First-principles data

PdNb4Se8 (space group P63/mmc) was studied in r²SCAN, where its Fermi-level density of states equals 0.66 per eV per atom. S vacancy in Ca2SiS4 (space group Pnma) (site 8d at 0.17 0.54 0.27) was studied in r2SCAN with HSE06 band edges (remark: further charges may be stable), where its ZPL (e⁻ capture at q = +1) equals 2.42 eV, its d_FC (electron capture, initial charge state +1) equals 1.08 eV, its ⟨ħω⟩ (e⁻ capture, initial q = +1) equals 36 meV, its lower bound on the electron–phonon coupling strength (Huang–Rhys S) for electron capture at defect charge +1 equals 29.7, its classical NMP barrier (e⁻ capture, initial charge state +1) equals 0.42 eV and its PL band maximum ħω_max for radiative capture of a CBM electron in charge state +1 equals 1.34 eV. Within r2SCAN+SOC, TiCu3S4 (space group P-43m) (remark: doubtful: the average over energy may be far from the value at the Fermi level itself, and can even change the other way) is found to have a mean density of states in a window of roughly ±0.2 eV centred on E_F of 0.982 states/eV per atom. Within r2SCAN+rVV10, CsAuCl4 (caesium tetrachloroaurate) (space group C2/c) is found to have a slope of E_g versus pressure of -42.9 meV/GPa, a theoretical band-gap deformation potential dE_g/d ln V of 0.54 eV, a theoretical change in the smallest direct energy gap per unit volumetric strain of 1.65 eV and a hydrostatic bulk modulus of 12.7 GPa. Electrons in Lu2MoO6 (space group C2/c) was studied in r2SCAN + SOC (remark: The electrons are so heavy that they may hop rather than move in bands, which the calculation assumes), where its 300 K Seebeck coefficient when doped to 1e+18 carriers per cubic centimeter equals -694 μV K⁻¹, its 300 K Seebeck coefficient when doped to 1e+19 carriers per cubic centimeter equals -495 μV K⁻¹, its 300 K Seebeck coefficient when doped to 1e+20 carriers per cubic centimeter equals -296 μV K⁻¹ and its 300 K Seebeck coefficient when doped to 1e+21 carriers per cubic centimeter equals -92 μV K⁻¹. Within r2SCAN + SOC, In2AlAsSe3 (space group Cm) is found to have a bandgap (r2SCAN, SOC included) of 0.93 eV. Ti6Sn2P (space group P-62m) was studied in r²SCAN, where its theoretical SOC-corrected band gap equals 0.00 eV. Within r2SCAN+U, Rb2TlNpF8 (space group I-4m2) is found to have a magnetic polarization J of 0.10 T.